Computed values

triclinic CuInSSe (P1) / PET-OMat-S+D3(BJ) (machine-learned potential) / unit cell volume (16 atoms): 360.8 Å³
Mg2NiCu (Fm-3m) / DFT-LDA / unit-cell volume (Z = 4): 218.4 Å³ / volume per atom: 13.65 Å³
triclinic Br2NbS2 (P-1) / SevenNet-l3i5+D3(BJ) (machine-learned potential) / unit cell volume: 239.0 Å³ / number of atoms in the cell: 10
C15 V2Zr / vdW-DF3-opt2 / volume of the unit cell: 387.4 Å³ / number of formula units Z: 8 / volume per atom: 16.14 Å³
orthorhombic MoS4Se4W3 (Pmm2) / PBE+D3(BJ) / unit-cell volume (12 atoms): 222.8 Å³
cubic InSc7 (Fm-3m) / HSE06 hybrid DFT / cell volume (Z = 4): 783.4 Å³
VWNi2 (Cmmm) / r2SCAN meta-GGA / cell volume: 99.12 Å³ / number of formula units Z: 2
KCd2AlF8 (P2/m) / r2SCAN meta-GGA / volume of the conventional unit cell (Z = 1): 169.6 Å³
B1 ClNa / DFT (PBE) / unit cell volume (8 atoms): 185.3 Å³ / volume per atom: 23.16 Å³
trigonal AsGa3P2 (P3m1) / PET-MAD-S 1.6 (machine-learned potential) / volume of the conventional unit cell: 126.3 Å³ / number of formula units Z: 1
tetragonal Ni3Si (I4/mmm) / DFT (PBEsol) / unit cell volume: 166.5 Å³ / number of atoms in the cell: 16 / volume per atom: 10.40 Å³
zincblende InSb / rev-vdW-DF2 / unit cell volume: 292.9 Å³ / number of atoms in the cell: 8